{"compound": "KCmSe2", "space_group": "R-3m", "method": "r²SCAN+rVV10", "absolute local spin moment on curium including SOC [Bohr magnetons]": 6.60}
{"compound": "Ta6C5", "space_group": "C2/m", "method": "r2SCAN", "ρ [g/cc]": 14.45, "energy relative to the most stable decomposition products [meV/atom]": -11, "cohesive energy [eV per atom]": 8.52, "electronic DOS g(EF) [per eV per atom]": 0.30}
{"compound": "TaIrSe4", "space_group": "Pmn21", "method": "r²SCAN+rVV10", "rigidity modulus [GPa]": 23.1, "E [GPa]": 59.2, "Poisson's ratio": 0.28, "ρ [g/cc]": 8.70, "K [GPa]": 34.4, "universal anisotropy": 8.3}
{"compound": "Th3Al2C2", "space_group": "I4/mmm", "system": "(112) face", "method": "r2SCAN", "workfunction [eV]": 2.9}
{"compound": "LaTaN2S", "space_group": "P4mm", "method": "SCAN+rVV10", "formation energy from the elements [eV per atom]": -1.7}
{"compound": "RuCoNi2Al6", "space_group": "P3m1", "method": "SevenNet-0 (machine-learned potential)", "G_VRH [GPa]": 42.90, "polycrystalline Young's modulus (Hill) [GPa]": 116.6, "C11 [GPa]": 190.0, "C12 [GPa]": 110.8, "C13 [GPa]": 98.06, "C33 [GPa]": 247.9}
{"compound": "Sc2ZrGa", "space_group": "Pmm2", "method": "HSE06", "DOS within ~0.2 eV of EF [states/eV per atom]": 0.519, "Fermi velocity averaged over the Fermi surface [10⁵ m/s]": 3.374}
{"compound": "Ca2Sb2S5", "space_group": "P21/c", "system": "missing antimony atom, 4e (0.12, 0.74, 0.57)", "method": "r²SCAN+rVV10 with HSE06 band edges", "zero-phonon transition energy for electron capture by the q = +1 defect [eV]": 1.25, "classical barrier for nonradiative electron capture in the +1 charge state [eV]": 0.01}